| Crystal | Symmetry | Method | Remark | Result |
|---|---|---|---|---|
| Na$_2$BaMgP$_2$O$_8$ | #147 | r2SCAN | - | upper limit of the phonon spectrum 1147 cm-1; highest LO phonon frequency at Γ 1147 cm-1; average phonon frequency 428 cm-1; Debye temperature from the first moment of the phonon density of states 820 K; largest gap in the vibrational density of states (VDOS) 362 cm-1; zero-point energy correction 79.5 meV per atom |
| GaScTeO$_6$ | #163 | r2SCAN | - | upper limit of the phonon spectrum 761 cm-1; highest LO phonon frequency at Γ 761 cm-1; average phonon frequency 403 cm-1; Debye temperature from the first moment of the phonon density of states 773 K; largest gap in the vibrational density of states (VDOS) 38 cm-1; zero-point energy correction 74.9 meV per atom |
| BiAsSe | Pnma | r²SCAN+rVV10 | may be too low, without LO-TO splitting | upper limit of the phonon spectrum 251 cm-1 |
| AuSb$_2$O$_6$ | #136 | r2SCAN | has imaginary modes; may be too low, without LO-TO splitting | upper limit of the phonon spectrum 759 cm-1 |
| MgAgAs-type PdErSb | - | r2SCAN | may be too low, without LO-TO splitting | upper limit of the phonon spectrum 166 cm-1 |
| V$_7$Ba$_8$O$_{22}$ | #12 | r²SCAN+U | - | upper limit of the phonon spectrum 917 cm-1; average phonon frequency 315 cm-1; Debye temperature from the first moment of the phonon density of states 604 K; largest gap in the vibrational density of states (VDOS) 28 cm-1; zero-point energy correction 58.5 meV per atom; c$_v$ at 298 K 0.409 J/g·K |
| Sr4(CN2)N2 | Pnma | r2SCAN | - | upper limit of the phonon spectrum 2059 cm-1; highest LO phonon frequency at Γ 2059 cm-1; average phonon frequency 334 cm-1; Debye temperature from the first moment of the phonon density of states 640 K; largest gap in the vibrational density of states (VDOS) 716 cm-1; zero-point energy correction 62.1 meV per atom |
| ordered AlSb$_{0.75}$As$_{0.25}$ | #215 | r²SCAN+rVV10 | - | upper limit of the phonon spectrum 360 cm-1; average phonon frequency 208 cm-1; Debye temperature from the first moment of the phonon density of states 400 K; largest gap in the vibrational density of states (VDOS) 125 cm-1; zero-point energy correction 38.7 meV per atom; c$_v$ at 298 K 0.328 J/g·K |
| phosphosiderite (FePO$_4$·2H$_2$O) | - | r²SCAN+U | - | upper limit of the phonon spectrum 3556 cm-1; highest LO phonon frequency at Γ 3556 cm-1; average phonon frequency 870 cm-1; Debye temperature from the first moment of the phonon density of states 1670 K; largest gap in the vibrational density of states (VDOS) 1475 cm-1; zero-point energy correction 161.9 meV per atom |
| diamminemagnesium chloride | #74 | r²SCAN+rVV10 | - | upper limit of the phonon spectrum 3529 cm-1; highest LO phonon frequency at Γ 3529 cm-1; average phonon frequency 1074 cm-1; Debye temperature from the first moment of the phonon density of states 2060 K; largest gap in the vibrational density of states (VDOS) 1700 cm-1; zero-point energy correction 199.7 meV per atom |
| Sr3CaO4 | Pm-3m | r2SCAN | - | upper limit of the phonon spectrum 494 cm-1; highest LO phonon frequency at Γ 494 cm-1; average phonon frequency 231 cm-1; Debye temperature from the first moment of the phonon density of states 443 K; largest gap in the vibrational density of states (VDOS) 0 cm-1; zero-point energy correction 43.0 meV per atom |
| PtLaSbO$_6$ | #149 | r2SCAN | - | upper limit of the phonon spectrum 687 cm-1; highest LO phonon frequency at Γ 685 cm-1; average phonon frequency 367 cm-1; Debye temperature from the first moment of the phonon density of states 704 K; largest gap in the vibrational density of states (VDOS) 137 cm-1; zero-point energy correction 68.3 meV per atom |
| HgAsP | #156 | r²SCAN+rVV10 | - | upper limit of the phonon spectrum 429 cm-1; average phonon frequency 156 cm-1; Debye temperature from the first moment of the phonon density of states 299 K; largest gap in the vibrational density of states (VDOS) 155 cm-1; zero-point energy correction 29.0 meV per atom; c$_v$ at 298 K 0.226 J/g·K |
| silver copper selenide | #63 | r2SCAN | may be too low, without LO-TO splitting | upper limit of the phonon spectrum 249 cm-1 |
| RuMgO$_4$ | #13 | r2SCAN | may be too low, without LO-TO splitting | upper limit of the phonon spectrum 853 cm-1 |
| BaAs$_2$O$_6$ | #15 | r2SCAN | - | upper limit of the phonon spectrum 959 cm-1; highest LO phonon frequency at Γ 956 cm-1; average phonon frequency 398 cm-1; Debye temperature from the first moment of the phonon density of states 764 K; largest gap in the vibrational density of states (VDOS) 99 cm-1; zero-point energy correction 74.0 meV per atom |